Computed values

1. triclinic Sc3Te2S2 [P-1, No. 2], Se at the S position, 1 out of 10: optB88-vdW near-Fermi-level density of states (DOS, window half-width ≈ 0.4 eV) 0.351 states/eV per atom
2. hexagonal ZrWN2 [P-6, No. 174], biaxially strained by -1% in the (0001) plane: r2SCAN near-Fermi-level density of states (DOS, window half-width ≈ 0.4 eV) 0.161 states/eV per atom, strain energy 4.844 meV atom⁻¹, mean in-plane stress σ∥ (positive = tensile) -6.315 GPa